Calculated properties

When La2Cs2Te3S in P3m1, No. 156 is calculated with HSE06, the theoretical minimum direct band gap is 2.64 eV, the theoretical band gap in the presence of spin-orbit coupling is 1.84 eV and the theoretical direct band gap with SOC is 2.48 eV.

When a (100)-oriented surface of cerium disulfide (CeS2) in P4/nmm, No. 129 (12.0 Å film) is calculated with PBEsol, the surface energy is 0.45 J/m^2.

We ran r2SCAN+rVV10 on Co(0001)/C(110) (diamond structure) and found that its interfacial spacing d is 1.83 Å.

We ran r2SCAN on Ba6IrPdAg2 in R3 and found that its 4d orbital population per Ag atom (occupied states) is 9.9 and its Ag 4d-band center vs. EF (occupied states) is -4.95 eV.